Simulation summary

PBEsol run on Ir₃Co₅Si₈ [Cm, no. 8] (remark: another spin order may be lower) finished: magnetic moment = 0.54 μB per formula unit
BEEF-vdW run on BaGd3Pt4 [Pmmn] (remark: the magnetic order is undecided) finished: magnetic moment = 21.43 μB per formula unit